{"compound": "Nb3SI4Br3", "space_group": "P3m1, no. 156", "method": "r2SCAN+rVV10", "⟨q_Bader⟩(Nb) [e]": 1.44, "⟨q_Bader⟩(S) [e]": -0.90, "⟨q_Bader⟩(I) [e]": -0.47, "⟨q_Bader⟩(Br) [e]": -0.51}
{"compound": "ZnNiTi2", "space_group": "Pmma, no. 51", "method": "r2SCAN meta-GGA", "⟨q_Bader⟩(Ti) [e]": 1.18, "⟨q_Bader⟩(Ni) [e]": -1.38, "⟨q_Bader⟩(Zn) [e]": -0.99}
{"compound": "AlNi5P2", "space_group": "Immm, no. 71", "method": "r2SCAN meta-GGA", "⟨q_Bader⟩(Ni) [e]": -0.22, "⟨q_Bader⟩(Al) [e]": 1.70, "⟨q_Bader⟩(P) [e]": -0.29}
{"compound": "ZnPdHf2Ge2", "space_group": "Pmc21, no. 26", "method": "r2SCAN meta-GGA", "⟨q_Bader⟩(Hf) [e]": 1.48, "⟨q_Bader⟩(Pd) [e]": -0.86, "⟨q_Bader⟩(Zn) [e]": 0.01, "⟨q_Bader⟩(Ge) [e]": -1.06}
{"compound": "Ga21Ni10Ho4", "space_group": "C2/m, no. 12", "method": "r2SCAN meta-GGA", "⟨q_Bader⟩(Ho) [e]": 1.52, "⟨q_Bader⟩(Ni) [e]": -0.65, "⟨q_Bader⟩(Ga) [e]": 0.02}
{"compound": "Ni3SiP", "space_group": "Pmc21, no. 26", "method": "r2SCAN meta-GGA", "⟨q_Bader⟩(Ni) [e]": -0.13, "⟨q_Bader⟩(Si) [e]": 0.55, "⟨q_Bader⟩(P) [e]": -0.16}
{"compound": "In6Ir5La7Ge3", "space_group": "P-6, no. 174", "method": "r2SCAN meta-GGA", "⟨q_Bader⟩(La) [e]": 1.47, "⟨q_Bader⟩(Ir) [e]": -1.52, "⟨q_Bader⟩(In) [e]": -0.06, "⟨q_Bader⟩(Ge) [e]": -0.78}
{"compound": "Bi3AsTe3", "space_group": "P21/m, no. 11", "method": "r2SCAN+rVV10", "⟨q_Bader⟩(Bi) [e]": 0.74, "⟨q_Bader⟩(As) [e]": -0.70, "⟨q_Bader⟩(Te) [e]": -0.51}